Computed values

[r2SCAN+rVV10 shifted to the HSE06 gap] Tl2PbTcBr8 (P2/m): RI at 589 nm (vibration direction 43° from a) = 2.56, refractive index nb at 589 nm = 2.84, refractive index at 41° from [001] at a wavelength of 589 nm = 3.20
[HSE] K2Sc2HfS6 (C2/m): calculated direct gap Eg^dir = 3.24 eV, calculated band gap in the presence of spin-orbit coupling = 2.58 eV, calculated spin-orbit-corrected direct band-gap energy = 3.24 eV